Computed values

LiYbW2O8 (P2/c) by r2SCAN+D4 => m_spin(Yb) 0.94 μ_B